| Crystal | Symmetry | Case | Method | Conduction band minimum below the vacuum level [eV] | lab value |
|---|---|---|---|---|---|
| (100)-oriented Li₂BaGeO₄ surface | I4̄2m | film 5.4 angstroms in thickness | r2SCAN+D3(BJ)-ATM | 2.3 | - |
| (101)-oriented Rb₂TeO₂F₄ surface | I4/m | film 15.3 angstroms in thickness | DFT-PBEsol | 3.1 | - |
| (010)-oriented sodium copper trifluoride surface | P2₁/c | outermost layer F, subsurface F and Na, from the bulk band edges | DFT-r2SCAN | 5.2 | - |
| (100)-oriented baddeleyite-type scandium oxyfluoride surface | - | outermost layer F, subsurface Sc, from the bulk band edges | DFT-r2SCAN | 2.9 | - |
| tin monoxide | Pca2₁ | two-dimensional (2D) nanosheet, 1 monolayer | r2SCAN+rVV10 | 2.6 | SnO (P4/nmm): surface electron affinity = 3.8 eV (printed film about 4 nm thick, UPS) |
| (001)-oriented HfSeTe surface | F4̄3m | film 10.9 angstroms in thickness | DFT-r2SCAN | 5.1 | - |
| (101)-oriented scheelite-type rubidium perrhenate surface | - | outermost layer Rb, subsurface O, from the bulk band edges | DFT-r2SCAN | 2.1 | - |
| (112̄0)-oriented K₃(CO₃)F surface | R3̄c | outermost layer 2 K, subsurface O, from the bulk band edges | DFT-r2SCAN | -0.9 | - |